Compound & Symmetry & Theory & Remark & Result \\
\hline
SnIn$_{2}$AgAu$_{4}$ & Pmm2 & PBEsol & - & unit cell volume (Z = 1) 159.8 Å³ \\
SrP$_{4}$O$_{11}$ & P1 & r²SCAN & - & unit cell volume (Z = 1) 241.8 Å³ \\
ordered Ba$_{0.5}$Sr$_{0.5}$MgIn$_{3}$ & C222 & r2SCAN+D3(BJ) & - & conventional cell volume (20 atoms) 563.1 Å³ \\
InCoPt$_{2}$ & P4/mmm & PBEsol & - & unit cell volume (Z = 1) 59.96 Å³; volume per atom 14.99 Å³ \\
HfSiO4 & I41/amd & PET-OMat-S (machine-learned potential) & - & unit cell volume 263.3 Å³; number of formula units Z 4 \\
NiPdSeTe & P3m1 & SevenNet-0 (machine-learned potential) & - & unit cell volume (4 atoms) 75.42 Å³ \\
FePS$_{4}$ & C2/m & rev-vdW-DF2 & - & unit cell volume (Z = 2) 205.5 Å³; volume per atom 17.12 Å³ \\
GeBi$_{6}$Te$_{10}$ & R$\bar{3}$m & r2SCAN+D3(BJ) & - & volume of the unit cell (hexagonal axes, Z = 3) 1730 Å³ \\
Sr$_{3}$As$_{2}$ (tristrontium diarsenide) & P$\bar{3}$m1 & LDA & - & unit-cell volume (5 atoms) 151.6 Å³ \\
MnSe (manganese monoselenide) & P6$_{3}$/mmc & PBEsol & not the ground state & unit cell volume 70.22 Å³; number of formula units Z 2 \\
CoTa$_{8}$ & I4/mmm & PET-OMat-S (machine-learned potential) & - & cell volume 312.9 Å³; number of formula units Z 2 \\
Zr$_{2}$MgC & P6$_{3}$/mmc & r²SCAN & - & conventional cell volume 153.1 Å³; number of atoms in the cell 8; volume per atom 19.13 Å³ \\
Na2CdCl4 & Pbam & r2SCAN+rVV10 & - & conventional cell volume (14 atoms) 321.6 Å³ \\
Ga$_{7}$MnAg$_{8}$O$_{8}$S$_{8}$ & P1 & r2SCANh & - & conventional cell volume 593.0 Å³; number of atoms in the cell 32 \\
AlV$_{8}$ & Immm & r²SCAN & - & unit cell volume (18 atoms) 244.1 Å³; volume per atom 13.56 Å³ \\
Mg2RhCuSb2 & P-4m2 & r²SCAN & - & conventional cell volume 118.6 Å³; number of atoms in the cell 6 \\
MgAg$_{2}$GeTe$_{4}$ & I$\bar{4}$ & r2SCAN+rVV10 & - & unit cell volume (16 atoms) 502.2 Å³; volume per atom 31.39 Å³ \\
AlMn$_{2}$Si$_{2}$ & P$\bar{3}$m1 & rMS-RPBEl & not the ground state & unit cell volume 68.68 Å³; number of atoms in the cell 5; volume per atom 13.74 Å³ \\
WSnS4 & P-6m2 & r2SCAN+D3(BJ) & - & conventional cell volume (Z = 1) 120.5 Å³ \\
KVF6 & Fm-3m & r²SCAN & - & volume of the conventional unit cell 693.8 Å³; number of atoms in the cell 32 \\
HfTa$_{2}$C$_{3}$ & Immm & r²SCAN & - & volume of the conventional unit cell 138.1 Å³; number of atoms in the cell 12 \\
Bi$_{2}$Sb$_{4}$O$_{8}$Te & P$\bar{1}$ & HSE06 & - & cell volume (15 atoms) 344.4 Å³ \\
Rb$_{2}$Al$_{2}$O$_{9}$As$_{2}$ & P$\bar{1}$ & r²SCAN & - & volume of the unit cell 246.6 Å³; number of atoms in the cell 15 \\
KMgFeTe3 & Cmcm & r²SCAN & - & unit cell volume (Z = 4) 760.6 Å³; volume per atom 31.69 Å³ \\
PbRbIO$_{6}$ & P6$_{3}$22 & HSE06 & - & conventional cell volume (Z = 2) 323.5 Å³ \\
ferroelectric orthorhombic zirconium(IV) oxide & - & MACE-MPA-0+D3(BJ) (machine-learned potential) & - & volume of the conventional unit cell 139.4 Å³; number of formula units Z 4 \\
GeSb$_{2}$S$_{2}$Te$_{2}$ & R3m & rVV10 & - & cell volume (hexagonal axes) 595.9 Å³; number of formula units Z 3 \\
ordered Zr$_{0.5}$Ti$_{0.5}$Si & Pmc2$_{1}$ & SevenNet-l3i5 (machine-learned potential) & - & volume of the conventional unit cell (8 atoms) 132.4 Å³ \\
TmPt3Si2 & C2/m & r²SCAN & - & unit cell volume 593.3 Å³; number of formula units Z 6 \\
GeSiO$_{4}$ & C222$_{1}$ & MACE-MPA-0 (machine-learned potential) & - & volume of the unit cell 376.2 Å³; number of formula units Z 4 \\
ZnCuPt$_{2}$ & P4/mmm & r²SCAN & - & cell volume V (4 atoms) 55.20 Å³; volume per atom 13.80 Å³ \\
2H-AuAlO2 & P63/mmc & PBEsol & - & cell volume V 88.54 Å³; number of atoms in the cell 8; volume per atom 11.07 Å³ \\